Computed values

HfTiTe4 in P2/m, No. 10 by r2SCAN+D3(BJ) => conventional cell volume 173.0 Å³, number of formula units Z 1
Co2Pd2Ni5 in C2/m by MACE-MPA-0 (machine-learned potential) => volume of the unit cell 216.8 Å³, number of atoms in the cell 18
KLiCeO3 in P2_1/m, No. 11 by r2SCAN meta-GGA => cell volume V 193.9 Å³, number of atoms in the cell 12, volume per atom 16.16 Å³
Sc2GeS4 in C2/m by MACE-MPA-0 (machine-learned potential) => volume of the unit cell 305.2 Å³, number of formula units Z 2, volume per atom 21.80 Å³